Computed values

Crystal, Space group, Method, E_coh (SOC) [eV atom⁻¹]
Li₂Ti₂CoIrSi₂, P-4m2, r²SCAN, 4.84